Calculated properties

- La5B2O2N4 in C2/m: DFT (r2SCAN) energy above hull 0.0 meV/atom, cohesive energy 6.39 eV/atom, states at Fermi level 0.22 per eV per atom, unenhanced Sommerfeld coefficient 6.9 mJ/(mol K²), density 6.75 g/cm³